Ca2RuAuN (P4/mmm) by r2SCAN → unit cell volume (Z = 1) 94.50 Å³